Simulation summary

r²SCAN gives Al$_2$Ba (#191) a hull distance of 33 meV/atom, a cohesive energy of 3.34 eV per atom, an electronic DOS g(E$_F$) of 0.60 per eV per atom, a bare Sommerfeld coefficient of 4.29 mJ/(mol K²) and a ρ$_{calc}$ of 3.34 g cm⁻³. r²SCAN gives huntite-type terbium aluminum borate (TbAl3(BO3)4) a heat capacity at constant volume (50 K) of 22 J/(mol K), a heat capacity at constant volume (100 K) of 80 J/(mol K), a heat capacity at constant volume (200 K) of 206 J/(mol K), a heat capacity at constant volume (298 K) of 290 J/(mol K), a heat capacity at constant volume (600 K) of 412 J/(mol K) and a heat capacity at constant volume (1000 K) of 462 J/(mol K). r²SCAN predicts that Cu$_2$RuY$_4$Zn (#166) has a hull distance of 10 meV/atom, a cohesive energy of 4.31 eV per atom, an electronic DOS g(E$_F$) of 0.66 per eV per atom, a bare Sommerfeld coefficient of 12.40 mJ/(mol K²) and a ρ$_{calc}$ of 6.44 g cm⁻³. GGA-PBEsol predicts that ordered PbSe$_{0.25}$S$_{0.75}$ (#221) has an average linear thermal expansion coefficient at 300 K of 23.13 ppm/K, a macroscopic Grüneisen parameter at 300 K of 2.623, a heat capacity at constant pressure (300 K) of 51.26 J/(mol K) and a third-law entropy at 298.15 K of 93.94 J/(mol K). PBEsol+DMFT predicts that VWS3Se (R3m) (on the lattice of NbWS3Se) has an electronic specific heat coefficient C$_{el}$/T of 14.790 mJ/(mol K²). GGA-PBEsol predicts that BaS$_3$Sr$_2$ (#164) has a lowest zone-centre optic mode frequency (negative when imaginary) of 74.94 cm^-1, an average linear thermal expansion coefficient at 300 K of 13.05 ppm/K, a CTE perpendicular to c at 300 K of 13.08 ppm/K, a linear thermal expansion coefficient parallel to the c axis at 300 K of 12.99 ppm/K, a macroscopic Grüneisen parameter at 300 K of 1.419 and a heat capacity at constant pressure (300 K) of 145.08 J/(mol K). r²SCAN predicts that InPd$_5$Sb (#123) has a hull distance of 0.0 meV/atom, a cohesive energy of 4.15 eV per atom, an electronic DOS g(E$_F$) of 0.17 per eV per atom, a bare Sommerfeld coefficient of 2.80 mJ/(mol K²), a ρ$_{calc}$ of 10.55 g cm⁻³ and a formation energy with SOC of -0.507 eV per atom. r²SCAN gives BiMgO$_3$ (#146) a 50 K vibrational entropy of 8.5 J/(mol K), a 100 K vibrational entropy of 27.5 J/(mol K), a 200 K vibrational entropy of 70.0 J/(mol K), a 298 K vibrational entropy of 106.5 J/(mol K), a 600 K vibrational entropy of 184.0 J/(mol K) and a 1000 K vibrational entropy of 245.5 J/(mol K).